{"compound": "tetragonal ZrTaC2", "space_group": "P4/mmm, no. 123", "method": "DFT (LDA)", "cell volume V (Z = 1) [Å³]": 46.13}
{"compound": "chalcopyrite magnesium germanium diphosphide", "method": "DFT (LDA)", "cell volume V [Å³]": 343.3, "number of atoms in the cell": 16}
{"compound": "tetragonal Ca2LaPt2", "space_group": "I4/mmm, no. 139", "method": "SCAN+rVV10", "unit cell volume [Å³]": 249.6, "number of atoms in the cell": 10, "volume per atom [Å³]": 24.96}
{"compound": "monoclinic InGaS2Te", "space_group": "Cc, no. 9", "method": "DFT-r2SCAN", "unit-cell volume (Z = 4) [Å³]": 582.6}
{"compound": "zinc-blende GaP", "space_group": "F-43m", "method": "PBE+D3(BJ)", "cell volume (8 atoms) [Å³]": 162.5}
{"compound": "monoclinic Tl2MgSiSe4", "space_group": "C2/c, no. 15", "method": "r2SCAN+rVV10", "conventional cell volume [Å³]": 1793, "number of formula units Z": 8}
{"compound": "monoclinic Na2CdZnF6", "space_group": "P2_1/c, no. 14", "method": "DFT-r2SCAN", "conventional cell volume (20 atoms) [Å³]": 253.4}
{"compound": "trigonal TiBr2 (titanium(II) bromide)", "space_group": "P-3m1, no. 164", "method": "B3LYP", "remark": "it relaxed far from the starting structure", "unit cell volume [Å³]": 143.6, "number of atoms in the cell": 3}
{"compound": "Cu2C2N2SeS", "space_group": "Cm", "method": "DFT-r2SCAN", "cell volume [Å³]": 582.0, "number of formula units Z": 4, "volume per atom [Å³]": 18.19}
{"compound": "monoclinic Ga3InBi4", "space_group": "Cm, no. 8", "method": "DFT-PBE", "unit cell volume (16 atoms) [Å³]": 562.1}
{"compound": "monoclinic Nb2Al3", "space_group": "C2/m, no. 12", "method": "PET-OMat-S (machine-learned potential)", "conventional cell volume (Z = 2) [Å³]": 168.4}
{"compound": "hexagonal DyCo4B", "space_group": "P6/mmm, no. 191", "method": "DFT-r2SCAN", "cell volume V (Z = 2) [Å³]": 146.6}
{"compound": "cubic LiLaMg2", "space_group": "Fm-3m, no. 225", "method": "DFT-r2SCAN", "unit cell volume [Å³]": 426.6, "number of atoms in the cell": 16}
{"compound": "Ru4Ge3Si", "space_group": "R3", "method": "DFT-r2SCAN", "volume of the conventional unit cell (hexagonal axes, 24 atoms) [Å³]": 335.5}
{"compound": "orthorhombic La2FeTe4", "space_group": "Immm, no. 71", "method": "r2SCAN+rVV10", "volume of the unit cell [Å³]": 4498, "number of atoms in the cell": 154, "volume per atom [Å³]": 29.21}
{"compound": "hexagonal KCl (muriate of potash)", "space_group": "P6_3/mmc, no. 194", "method": "DFT-HSE06", "cell volume V [Å³]": 157.1, "number of formula units Z": 2, "volume per atom [Å³]": 39.27}
{"compound": "orthorhombic Mg2RuPdZn", "space_group": "Imm2, no. 44", "method": "SOGGA11", "cell volume V (10 atoms) [Å³]": 177.5}
{"compound": "rhombohedral Nb2Mn3Co", "space_group": "R-3m, no. 166", "method": "DFT-r2SCAN", "unit cell volume (hexagonal axes) [Å³]": 229.7, "number of atoms in the cell": 18}
{"compound": "monoclinic In7AlS8", "space_group": "Pm, no. 6", "method": "r2SCAN+rVV10", "cell volume [Å³]": 377.9, "number of formula units Z": 1}
{"compound": "monoclinic Ti8Nb3SbO26", "space_group": "P2/m, no. 10", "method": "DFT-r2SCAN", "volume of the unit cell [Å³]": 967.5, "number of atoms in the cell": 76}
{"compound": "hexagonal ScZrNi4Ga2", "space_group": "P-6m2, no. 187", "method": "DFT-PBEsol", "cell volume V [Å³]": 112.6, "number of atoms in the cell": 8}
{"compound": "InTaO4", "space_group": "C2/m", "method": "DFT-HSE06", "volume of the unit cell [Å³]": 340.4, "number of atoms in the cell": 24}
{"compound": "cubic WP2 (tungsten diphosphide)", "space_group": "Pa-3, no. 205", "method": "DFT-r2SCAN", "unit cell volume (Z = 4) [Å³]": 207.3}
{"compound": "monoclinic Cd2Hg2Se3S", "space_group": "Pm, no. 6", "method": "DFT-PBEsol", "unit-cell volume (8 atoms) [Å³]": 221.8}
{"compound": "tetragonal Sc5Rh4Ir", "space_group": "P4/mmm, no. 123", "method": "DFT-r2SCAN", "volume of the conventional unit cell [Å³]": 165.4, "number of formula units Z": 1}
{"compound": "orthorhombic La2YAl3O9", "space_group": "Cmmm, no. 65", "method": "DFT-r2SCAN", "volume of the conventional unit cell [Å³]": 316.5, "number of formula units Z": 2, "volume per atom [Å³]": 10.55}
{"compound": "tetragonal LaYPt4Ga4", "space_group": "P4mm, no. 99", "method": "DFT-PBEsol", "volume of the conventional unit cell [Å³]": 184.6, "number of formula units Z": 1, "volume per atom [Å³]": 18.46}
{"compound": "monoclinic Y2Cu3O6", "space_group": "C2/m, no. 12", "method": "r2SCAN+U", "unit-cell volume (44 atoms) [Å³]": 517.4}
{"compound": "orthorhombic Co3Al2Ge2", "space_group": "Immm, no. 71", "method": "DFT-r2SCAN", "unit cell volume [Å³]": 179.2, "number of atoms in the cell": 14}
{"compound": "YPO4", "space_group": "I41/amd", "method": "DFT-PBEsol", "cell volume (Z = 4) [Å³]": 245.3}
{"compound": "trigonal Zr10AlSi6Sn", "space_group": "P-31m, no. 162", "method": "SevenNet-l3i5 (machine-learned potential)", "conventional cell volume [Å³]": 340.9, "number of atoms in the cell": 18}
{"compound": "orthorhombic Y4Cu3Zn", "space_group": "Pmmm, no. 47", "method": "DFT-r2SCAN", "cell volume (8 atoms) [Å³]": 169.6}